{"formula": "ThCr2Si2-type SrCo2Si2", "xc": "r2SCAN", "bulk modulus K at T = 300 K [GPa]": 66, "heat capacity Cp at 300 K [J/(mol K)]": 112.0, "gravimetric heat capacity (T = 300 K) [J g⁻¹ K⁻¹]": 0.427, "molar electronic heat capacity Ce [J/(mol K)]": 1.5}